Crystal & Symmetry & System & Functional & Result \\
\hline
antifluorite rubidium oxide & - & electrons as charge carriers & HSE06 with spin–orbit coupling & Seebeck coefficient at 900 K and a carrier concentration of 1e+18 cm⁻³ -509 μV/K; Seebeck coefficient at 900 K and a carrier concentration of 1e+19 cm⁻³ -313 μV/K; Seebeck coefficient at 900 K and a carrier concentration of 1e+20 cm⁻³ -136 μV/K \\
Ga2In & I4/mmm & - & MS-B86bl & computed E_gap 0.00 eV \\
Cl2IO2Rb & Cmcm & - & r2SCAN+rVV10 & V/N 27.0 A^3/atom \\
N4TaY3 & Cmmm & - & r2SCAN meta-GGA & energy released on reaction with solid Cu 0.00 eV per Cu atom; weight gain in the first step of copper uptake 0.0 % \\
ClHoO3Te & Pnma & - & r2SCAN+rVV10 & bulk elastic modulus 51 GPa \\
titanium nitride (001)/disilicon dinitride oxide (010) interface & - & - & r2SCAN+rVV10 & film–substrate separation 2.07 Å \\
O8P2ScSr & C2/m & - & r2SCAN meta-GGA & CBM effective mass 1.60 mₑ \\
HfPd4Sb4Ti2 & I-42m & for T = 300 K & r2SCAN meta-GGA & frequency below which phonons contribute 50% of κL in 100 nm grains 54 1/cm; frequency below which phonons contribute 90% of κL in 100 nm grains 115 1/cm \\